monoclinic CuTaTe₂ in P2₁/m
functional: HSE
calculated fundamental gap including spin–orbit effects: 0.00 eV

La2TaMoN5 in P21
functional: r²SCAN
elastic modulus c<sub>13</sub>: 43.5 GPa
elastic modulus c<sub>22</sub>: 162 GPa
elastic modulus c<sub>23</sub>: 89.9 GPa
elastic modulus c<sub>33</sub>: 251 GPa
elastic modulus c<sub>44</sub>: 79.6 GPa

SrAgAs in P6<sub>3</sub>/mmc, No. 194
functional: r²SCAN + SOC
remark: The undoped crystal's own electrons and holes change the coefficient by 10 μV/K or more up to 10¹⁸ per cm³ at 300 K, up to 10¹⁹ at 600 K and up to 10¹⁹ at 900 K, and the second set's often at heavier doping and lower temperature too. Those values, of which some even have their sign reversed, hang on the gap, and on giving electrons and holes the same relaxation time. r2SCAN usually makes a gap too narrow. HSE06 gives these bands a gap of 0.32 eV
conductivity-to-relaxation-time ratio (undoped, a direction, 300 K): 0.26 ×10¹⁸ per Ω m s
conductivity-to-relaxation-time ratio (undoped, a direction, 600 K): 1.1 ×10¹⁸ per Ω m s
conductivity-to-relaxation-time ratio (undoped, a direction, 900 K): 2.3 ×10¹⁸ per Ω m s
relaxation-time-normalized electrical conductivity of the undoped crystal parallel to the c axis at room temperature: 0.021 ×10¹⁸ per Ω m s
relaxation-time-normalized electrical conductivity of the undoped crystal parallel to the c axis at 600 K: 0.12 ×10¹⁸ per Ω m s
relaxation-time-normalized electrical conductivity of the undoped crystal parallel to the c axis at 900 K: 0.31 ×10¹⁸ per Ω m s

half-Heusler MnCoSb
functional: r²SCAN
magnetic moment on the manganese atom: 3.68 μB
magnetic moment on the cobalt atom: -0.52 μB
magnetic moment on the antimony atom: -0.05 μB

Ag3(PF6)Br2 in C2/m
functional: r²SCAN
elastic modulus c<sub>46</sub>: 0.9 GPa

SrSc2O4 in Pnma, Sr vacancy, in the growth that favours it most
functional: r²SCAN with HSE06 band edges
formation energy ΔE<sub>f</sub> with the Fermi level at the center of the bandgap: -0.14 eV

scandium carbodiimide in C2/m, No. 12
functional: r²SCAN
electron Fröhlich parameter α<sub>e</sub>: 2.49
polaronic binding energy of a conduction electron: 167 meV
polaron mass for electrons: 2.0 m_0
hole Fröhlich parameter α<sub>h</sub>: 2.62
E<sub>bind</sub> of the hole polaron: 178 meV
effective mass of the hole polaron: 2.7 m_0

orthorhombic-I HfO2 in Pbca, Al on Hf's site
functional: r²SCAN with HSE06 band edges
full width at half maximum of the emission band at room temperature for electron capture at charge 0: 0.62 eV

ThMgC in P4/nmm
functional: vdW-DF3-opt2
E<sub>form</sub>: -0.26 eV per atom

CrSnRuO<sub>6</sub> in P4<sub>2</sub>nm, No. 102
functional: PBEsol+U
remark: signs depend on the cell's orientation
piezoelectric matrix element d<sub>15</sub> (strain-charge form): 2.2 pC/N
piezoelectric matrix element d<sub>31</sub> (strain-charge form): 0.9 pC/N
piezoelectric matrix element d<sub>33</sub> (strain-charge form): -0.5 pC/N

SrAg2Zn in Pnma
functional: r²SCAN
electronic DOS at the Fermi energy: 0.45 per eV per atom

alpha-zirconium nitride iodide in Pmmn, No. 59
functional: r²SCAN+rVV10
elastic modulus c<sub>11</sub>: 160 GPa
elastic modulus c<sub>12</sub>: 47.0 GPa
elastic modulus c<sub>13</sub>: 12.6 GPa
elastic modulus c<sub>22</sub>: 141 GPa
elastic modulus c<sub>23</sub>: 13.4 GPa
elastic modulus c<sub>33</sub>: 34.3 GPa

Li<sub>2</sub>Cu<sub>2</sub>NpSe<sub>4</sub> in C2/m, No. 12
functional: r²SCAN
net spin moment: 0.00 μ_B/atom

Y<sub>2</sub>NiAu<sub>3</sub>Ga<sub>4</sub> in P-4m2, No. 115
functional: r²SCAN
nearest-neighbour Au–Ga distance: 2.48 Å
nearest-neighbour Ni–Ga distance: 2.48 Å
nearest-neighbour Y–Ga distance: 3.19 Å

α-GaBr2 in Pnna, (001) surface, 15.0 Å film
functional: HSEsol
calculated E<sub>g</sub>^dir: 4.122 eV

AgAlSnTe<sub>4</sub> in I-4, No. 82
functional: HSE06 + SOC
intrinsic Seebeck coefficient at 600 K with DOS scattering: 19 μV K⁻¹
intrinsic Seebeck coefficient at 900 K with DOS scattering: -124 μV K⁻¹

RuTe<sub>8</sub>Cl<sub>2</sub> in C2/c, No. 15
functional: HSE
calculated bandgap: 0.71 eV

KBa<sub>2</sub>BiI<sub>2</sub> in P4/mmm, No. 123, neutral I-site vacancy, iodine-rich environment
functional: r²SCAN+rVV10
defect formation enthalpy ΔH<sub>f</sub>: 3.63 eV

Pr<sub>4</sub>CuBr<sub>5</sub> in C2/m, No. 12
functional: r²SCAN+rVV10
ε″ (interband, 3 eV): 3.2
ε″ (interband, 5 eV): 2.8

In2BiTe in R-3m
functional: r²SCAN+rVV10
unscreened plasma frequency: 5.86 eV
root-mean-square Fermi velocity: 10.5 ×10⁵ m/s
product of electrical resistivity ρ and carrier mean free path λ: 16.2 ×10⁻¹⁶ Ω m²
lowest Drude plasma frequency: 5.85 eV
max. plasma freq.: 5.86 eV
figure of merit ρλ along the optimal transport axis: 15.5 ×10⁻¹⁶ Ω m²

ZrS2 on MoSeS
functional: r²SCAN+rVV10 with HSE06 band edges
remark: this method failed a lab check: barrier for holes
valence band step from ZrS<sub>2</sub> to MoSeS: 0.676 eV

CrWF6 in R-3
functional: r²SCAN+U and HSE06
ε<sub>s</sub>: 5.0

SrVF6 in R-3m, +2% biaxial strain in the (11-20) plane
functional: SevenNet-l3i5+D3(BJ) (machine-learned potential)
remark: without LO-TO splitting
highest optical phonon frequency at Γ: 576 1/cm

RuSn4 in P3121
functional: r²SCAN
DOS within ~0.4 eV of E<sub>F</sub>: 0.439 states/eV per atom
shear modulus (VRH average): 39.42 GPa
VRH Young's modulus: 102.1 GPa
second-order elastic constant C<sub>11</sub>: 124.2 GPa
second-order elastic constant C<sub>12</sub>: 57.45 GPa
second-order elastic constant C<sub>13</sub>: 56.99 GPa